Q: What does r2SCAN with HSE06 band edges give for Zn-site Li (Li$_{Zn}$) in CdMg$_2$S$_4$Zn (#121)?
A: The emission width at 300 K (electron capture at charge 0) is 0.49 eV.

Q: What does r2SCAN+rVV10 give for Au$_3$PdSb$_4$Sr$_2$ (#115)?
A: The electrons per atom (filled shells, Pd 4d) is 9.5, the band centre from the Fermi level (filled shells, Pd 4d) is -2.91 eV, the electrons per atom (filled shells, Au 5d) is 9.7, the band centre from the Fermi level (filled shells, Au 5d) is -5.21 eV, the electrons per atom (filled shells, Sb 5s) is 1.8 and the band centre from the Fermi level (filled shells, Sb 5s) is -9.69 eV.

Task: estimate the r2SCAN+rVV10 result for C$_{26}$H$_{20}$N$_2$O$_2$S$_4$ (#2).
Answer: calculated least direct gap 0.94 eV

Q: What does r²SCAN give for a neutral Sn vacancy (V$_{Sn}$) in InSnSr$_2$ (#225) (32-atom cell)?
A: The mean outward shift of the defect site's first shell of neighbours is -0.001 Å and the largest shift of a host atom is 0.047 Å.

Task: estimate the r²SCAN result for Ag$_5$Ba$_4$Rh$_2$ (#10).
Answer: interband ε2 (0.5 eV) 32, interband ε2 (0.75 eV) 23, interband ε2 (1 eV) 19, interband ε2 (1.25 eV) 18, interband ε2 (1.5 eV) 15 and interband ε2 (2 eV) 14

Task: estimate the r2SCAN+rVV10 result for CsOTe$_2$Ti$_2$ (#123).
Answer: sizes of spin moments (with spin-orbit coupling, Ti) 0.65 μB

Task: estimate the r²SCAN result for Mn$_3$Pd$_7$ (#12).
Answer: bulk modulus 157 GPa

Q: What does SOGGA11 give for Cl$_2$CrF$_4$La (#139) (+2% biaxial strain in the (001) plane)?
A: The largest spin moment on one atom is 2.779 μB, the magnetocrystalline anisotropy (positive for an easy axis) is 0.002 meV/atom, the magnetocrystalline anisotropy per volume (positive for an easy axis) is 0.016 MJ/m³ and the orbital moment of the most magnetic element is -0.047 μB.